| compound | space group | system | theory | remark | result | measured |
|---|---|---|---|---|---|---|
| Ag1 Li2 Ta1 Te4 | #111 | - | hybrid DFT (HSE06) | - | calculated band gap Eg 2.0 eV | - |
| Ba2 Ga1 O1 Sr1 | #123 | - | r2SCAN+rVV10 | - | magnitude of the Sr quadrupole coupling constant 105 MHz; highest zero-field quadrupole resonance frequency of the Sr nuclei 17.5 MHz; Vzz(Ga) 7.51 ×10²¹ V/m²; EFG asymmetry parameter η at the Ga site 0.00; magnitude of the Ga quadrupole coupling constant 31.1 MHz; highest zero-field quadrupole resonance frequency of the Ga nuclei 15.5 MHz | - |
| Co1 Hf2 Sn2 | #12 | - | DFT (r2SCAN) | - | mean net atomic charge of Hf from Bader analysis 1.39 e; mean net atomic charge of Co from Bader analysis -1.07 e; mean net atomic charge of Sn from Bader analysis -0.86 e | - |
| GdAgGe | P-62m | - | DFT (r2SCAN) | - | shear modulus 52.6 GPa; elastic modulus 131 GPa; Poisson's coefficient ν 0.25; crystal density 8.86 g/cc; modulus of hydrostatic compression 87.5 GPa; universal elastic anisotropy index 0.15 | - |
| wurtzite AlAs | P63mc | -2.4% uniaxial strain along [0001] | hybrid DFT (HSE06) | - | calculated Eg^dir 2.271 eV | unstrained AlAs (phase not stated): smallest direct gap = 3.1 eV (2 K) |
| Ba1 F8 Sr2 V1 | #10 | - | r2SCAN with spin–orbit coupling | - | V orbital magnetic moment (spin quantization axis along b) -0.028 μB | - |
| Fe1 Rh1 Sb1 | #216 | - | DFT (r2SCAN) | - | shear modulus 38 GPa; elastic modulus 106 GPa | - |
| Ge1 Hg1 Rb2 | #63 | - | r2SCAN+rVV10 | - | crystal density 5.12 g/cc; formation energy with respect to competing phases 18 meV atom⁻¹; E_coh 1.84 eV per atom | - |
| Au1 Mg5 Pd6 | #71 | - | DFT (r2SCAN) | - | absorption cross section per particle volume (C_abs/V) for a small sphere immersed in water, 400 to 700 nm 26 μm²/μm³; absorption cross section per particle volume (C_abs/V) for a small sphere immersed in water, 700 to 1350 nm 4.4 μm²/μm³ | - |
| Co3 Cu1 In2 | #156 | P = 4.5 GPa | DFT (r2SCAN) | - | density of states N(E) averaged over approximately EF ± 0.2 eV 0.703 states/eV per atom; spin polarization around the Fermi energy -58.82 %; largest local spin magnetic moment μ_spin 1.883 μB | - |
| MgAg2In | P4/mmm | - | DFT (r2SCAN) | - | elastic tensor component C11 76.9 GPa; elastic tensor component C12 62.6 GPa; elastic tensor component C13 69.7 GPa; elastic tensor component C33 96.5 GPa; elastic tensor component C44 39.6 GPa; elastic tensor component C66 29.2 GPa | - |
| amorphous Zr18.18Al18.18O63.64 | - | silicon at the aluminum position (SiAl), mean of the individual site values | DFT (r2SCAN) | the same calculation in HSE06 failed its lab check; a learned potential made the glass | (+1/0) thermodynamic transition level above the valence band edge 3.66 eV; acceptor ionization energy (0/-1) 3.77 eV; (+1/-1) thermodynamic transition level above the valence band edge 3.72 eV | - |
| O10 Rb4 U3 | #65 | - | r2SCAN+U | - | net spin moment μS from a spin-orbit calculation 0.94 μB per formula unit | - |
| Al1 Ga2 Ni2 | #164 | - | DFT (r2SCAN) | - | phonon energy ħω below which 50% of the resistivity ρ(77 K) arises 20 meV | - |
| Ba3PdRu2O9 | P63/mmc | - | hybrid DFT (HSE06) | - | calculated minimum direct energy gap 2.16 eV | - |
| Li4 O6 Pd1 Sb1 | #5 | - | DFT (r2SCAN) | - | maximum sphere-projected spin moment 0.55 μB | - |